AlB₂NSb₂ [No. 156] | DFT-HSE06 | unit cell volume: 93.95 Å³ | number of formula units Z: 1
Ga4SnSb2Te [I-4] | r2SCAN+rVV10 | unit cell volume (Z = 2): 463.4 Å³
ordered Ge₀.₂Si₀.₈C [No. 156] | GFN1-xTB (tight binding) | unit cell volume: 114.7 Å³ | number of atoms in the cell: 10
rock-salt CsCl [No. 225] | MACE-MPA-0 (machine-learned potential) | unit cell volume (8 atoms): 349.7 Å³ | volume per atom: 43.71 Å³
SrTiO₃ [No. 167] | WC | unit cell volume (hexagonal axes): 355.6 Å³ | number of atoms in the cell: 30
MnPtAs [F-43m] | DFT-PBEsol | unit cell volume: 207.9 Å³ | number of formula units Z: 4
Ce₂RhSi₃ [No. 191] | DFT-r2SCAN | unit cell volume (12 atoms): 246.0 Å³
Hf₃ScCo₂ [No. 42] | DFT-PBEsol | unit cell volume: 419.0 Å³ | number of atoms in the cell: 24
Nb₃Cr₂N₅ [No. 12] | PET-OMat-S (machine-learned potential) | unit cell volume (20 atoms): 203.6 Å³
LaH₂I [No. 164] | HSE06+D3 | unit cell volume (Z = 2): 166.6 Å³ | volume per atom: 20.83 Å³
ZrCu₂As₂ [No. 164] | DFT-r2SCAN | unit cell volume: 85.60 Å³ | number of formula units Z: 1
CuPt-ordered InGaSb2 [R3m] | DFT-PBEsol | unit cell volume (hexagonal axes): 378.9 Å³ | number of formula units Z: 3
In₅Sb [No. 191] | r2SCAN+rVV10 | unit cell volume: 159.8 Å³ | number of formula units Z: 1 | volume per atom: 26.64 Å³
MgHfN2 [I41/amd] | DFT-r2SCAN | unit cell volume (Z = 4): 178.4 Å³ | volume per atom: 11.15 Å³
CaFe₂Si₂O₈ [No. 165] | PBE+U | unit cell volume: 366.3 Å³ | number of atoms in the cell: 26
VWNi₆ [No. 25] | DFT-r2SCAN | unit cell volume (8 atoms): 89.92 Å³